{"compound": "Rb3GaP2", "space_group": "Immm", "method": "HSE", "computed direct gap Eg^dir [eV]": 1.68}
{"compound": "K2NaTiF6", "space_group": "Immm", "method": "r2SCAN+U", "computed direct gap Eg^dir [eV]": 1.97}